Simulation summary

1. spinel magnesium manganite [I41/amd]: r2SCAN+U mean Bader charge on magnesium atoms 1.75 e, mean Bader charge on manganese atoms 1.81 e, mean Bader charge on oxygen atoms -1.34 e
2. AgCa2S5U [Cmc21]: r²SCAN mean Bader charge on silver atoms 0.40 e, mean Bader charge on calcium atoms 1.55 e, mean Bader charge on uranium atoms 2.15 e, mean Bader charge on sulfur atoms -1.13 e
3. Ac3PbTe2 [Immm]: r2SCAN+rVV10 mean Bader charge on lead atoms -2.04 e, mean Bader charge on actinium atoms 1.69 e, mean Bader charge on tellurium atoms -1.51 e
4. IrLaSi [P21/c]: r²SCAN mean Bader charge on lanthanum atoms 1.54 e, mean Bader charge on iridium atoms -2.01 e, mean Bader charge on silicon atoms 0.47 e
5. AgPd5 [Pmmn]: r²SCAN mean Bader charge on palladium atoms -0.03 e, mean Bader charge on silver atoms 0.15 e
6. SnP15 [P-1]: r2SCAN+rVV10 mean Bader charge on tin atoms 0.74 e, mean Bader charge on phosphorus atoms -0.05 e
7. CaCu9Sn4 [I4/mcm]: r²SCAN mean Bader charge on calcium atoms 1.45 e, mean Bader charge on copper atoms -0.17 e, mean Bader charge on tin atoms 0.02 e
8. AgC2NiO6 [C2/c]: r2SCAN+U mean Bader charge on silver atoms 1.10 e, mean Bader charge on nickel atoms 1.44 e, mean Bader charge on carbon atoms 2.38 e, mean Bader charge on oxygen atoms -1.22 e
9. GaIn12Sr2 [P4/nbm]: r²SCAN mean Bader charge on strontium atoms 1.40 e, mean Bader charge on indium atoms -0.20 e, mean Bader charge on gallium atoms -0.36 e
10. AmCu2 [P6/mmm]: r²SCAN mean Bader charge on americium atoms 1.15 e, mean Bader charge on copper atoms -0.58 e
11. LaMgPd6 [P4/mmm]: r²SCAN mean Bader charge on lanthanum atoms 1.48 e, mean Bader charge on magnesium atoms 1.61 e, mean Bader charge on palladium atoms -0.51 e
12. AgAmBaS3 [C2/m]: r2SCAN+rVV10 mean Bader charge on silver atoms 0.39 e, mean Bader charge on barium atoms 1.46 e, mean Bader charge on americium atoms 1.72 e, mean Bader charge on sulfur atoms -1.19 e
13. Ca3Fe2Ni4 [C2/m]: r²SCAN mean Bader charge on calcium atoms 1.31 e, mean Bader charge on iron atoms -0.20 e, mean Bader charge on nickel atoms -0.88 e
14. Au3LaZn4 [P4/mmm]: r²SCAN mean Bader charge on lanthanum atoms 1.69 e, mean Bader charge on gold atoms -1.08 e, mean Bader charge on zinc atoms 0.39 e
15. MoO8P2Pb [C2/c]: r2SCAN+U mean Bader charge on lead atoms 1.55 e, mean Bader charge on molybdenum atoms 2.47 e, mean Bader charge on phosphorus atoms 3.89 e, mean Bader charge on oxygen atoms -1.47 e
16. MgTi4InC2 [P-6m2]: r²SCAN mean Bader charge on magnesium atoms 0.92 e, mean Bader charge on titanium atoms 1.10 e, mean Bader charge on indium atoms -0.82 e